Within r²SCAN, monoclinic AgCu3Se2 (C2/m) is found to have a states at the Fermi level of 0.028 per eV per atom.
La4SnCSb (Cmcm) was studied in r²SCAN, where its states at the Fermi level equals 0.52 per eV per atom.
VMnIrAl (F-43m) was studied in r²SCAN, where its states at the Fermi level equals 0.11 per eV per atom.
Within r²SCAN, orthorhombic Ba2Ag5In4 (Fmmm) is found to have a states at the Fermi level of 0.42 per eV per atom.